DFT results

At the r²SCAN+rVV10 level, SiAs4S8 in F-43m shows an effective hole mass mh* along the direction of largest mass of 0.64 m0, an energy separation between the highest and second-highest valence bands at the VBM k-point of 0.00 eV, a closest approach in energy of the top valence band to the next lower band around the VBM of 0.00 eV and an energy separation between the VBM and the opposite-spin valence band edge of 0.00 eV.